Sb(SH)S [Pnma] by r2SCAN+rVV10 -> field gradient Vzz (Sb) -23.7 ×10²¹ V/m², field gradient's asymmetry (Sb) 0.05, quadrupole coupling size (Sb) 312 MHz, highest NQR line (Sb) 93.4 MHz, field gradient Vzz (H) 2.09 ×10²¹ V/m², field gradient's asymmetry (H) 0.01
Ti5FeNi4 [P4/mmm] by DFT-r2SCAN -> resistivity times mean free path along worst axis 59.4 ×10⁻¹⁶ Ω m²
CuGaS2(110) [I-42d]/MgSc2S4(110) [Fd-3m] junction by r2SCAN+rVV10 with HSE06 band edges -> valence offset (film less substrate) 1.18 eV, conduction offset (film less substrate) 0.759 eV
BSiPN4 [R3] by HSE06+BSE -> binding energy of the lowest direct exciton 0.852 eV, energy of the lowest bright exciton 5.219 eV, refractive index at 589 nm with excitons 2.025
MgSb2F12 [P-1] by r2SCAN+rVV10 -> electron mass (normal to the ac plane) 0.77 m_e, electron mass (at 3° from [10−1]) 0.81 m_e, electron mass (at 27° from [101]) 0.83 m_e
Y4Cu2LiAgC2 [I4/mmm] by DFT-r2SCAN -> density of states within about 0.4 eV of the Fermi level 0.676 states/eV per atom, highest zone-centre vibration of the computed cell 687.5 cm⁻¹, energy of mixing from Y2CuAgC and Y2CuLiC in the P4/mmm structure -5.523 meV/atom
Nb2ZnGa5 [Cmmm] by PET-MAD-S 1.6 (machine-learned potential) -> lowest optical phonon at the zone centre (negative if imaginary) 75.01 cm⁻¹
NH4AlBr4 [I41/a] by r2SCAN+rVV10 -> energy above hull 0.0 meV/atom, cohesive energy 3.27 eV/atom, density 2.98 g/cm³
HfCoIn5 [P4/mmm] by PET-OMat-S (machine-learned potential) -> lowest optical phonon at the zone centre (negative if imaginary) 70.58 cm⁻¹
SrLa2Rh [P63/mmc] by DFT-r2SCAN -> energy of formation -0.4 eV/atom
TiAl2 [Cmmm] by DFT-r2SCAN (remark: without LO-TO splitting) -> top optical phonon 362 cm-1
Ga3O3(PO4) [R3m], Sm on Ga's site by r2SCAN with HSE06 band edges (remark: further charges may be stable; 4f levels left out) -> transition level above valence band (+1/0) 1.48 eV, transition level below conduction band (+1/0) 3.96 eV